[PBEsol] Si: the Si(001) surface with 1 As, 1 P and 4 H added, structure e6de13: E − E_initial = -0.71 eV
[PBEsol] SiO2: α-quartz with 2 B and 3 O added, in charge state −2, structure bcf7fb: E − E_initial = -2.18 eV